DFT results

compound & symmetry & theory & remark & net moment per formula unit [μB] \\
\hline
rhombohedral CrV$_3$Ge$_4$ & R3 & DFT-r2SCAN & the magnetic order is undecided & 0.00 \\
orthorhombic AuPtRuV & Pmmm & DFT (LDA) & - & 0.45 \\
Ag2HgGeSe4 & I-42m & DFT-HSE06 & - & 0.00 \\
CaAl2Si2-type Cd$_2$BaAs$_2$ & P-3m1 & DFT-r2SCAN & - & 0.00 \\
tetragonal Fe$_2$YBSi & I4mm & MGGAC & other calculations of this phase find no net moment & 4.19 \\
K2SnO3 & Pnma & DFT-HSE06 & - & 0.00 \\
monoclinic CuAsTe & C2/m & r2SCAN+rVV10 & - & 0.00 \\
Cu3As2O8 & P-1 & DFT-PBEsol & not the ground state & 2.46 \\
rhombohedral Al$_6$Zn$_8$Cu$_3$Yb$_2$ & R-3m & DFT-r2SCAN & - & 0.00 \\
Ca15NiIr4O24 & C2 & r2SCAN+U & - & 2.00 \\
tetragonal Al$_2$ZnNiEu & I4mm & PBEsol+SOC & another spin order may be lower & 6.74 \\
tetragonal Al$_4$W$_2$Sc & I4/mmm & DFT-r2SCAN & - & 0.00 \\
rhombohedral CuNiCo$_2$ & R3m & DFT-r2SCAN & other calculations of this phase find no net moment & 4.15 \\
Sc3BN & I4mm & DFT-r2SCAN & - & 0.00 \\
tetragonal Cu$_2$HfTi$_3$ & P4/mmm & DFT-r2SCAN & another spin order may be lower & 1.40 \\
B2 cobalt monosilicide & - & r2SCAN+SOC & - & 0.91 \\
rhombohedral germanium monotelluride (GeTe) & R-3m & HSEsol & - & 0.00 \\
CaSiF6 (calcium fluorosilicate) & R-3 & DFT-HSE06 & - & 0.00 \\
orthorhombic Ti$_4$SiB$_7$ & Cmcm & DFT-PBEsol & - & 0.00 \\
monoclinic WMn$_3$O$_8$ & P2 & DFT-r2SCAN & not the ground state & 11.00 \\
RbY7Te20 & Cmcm & DFT-PBEsol & - & 0.00 \\
orthorhombic potassium strontium phosphate (KSrPO$_4$) & Pnma & DFT-r2SCAN & - & 0.00 \\
CuAlSeS & Cc & DFT-r2SCAN & - & 0.00 \\
AsSeS & C2/m & DFT-r2SCAN & - & 0.00 \\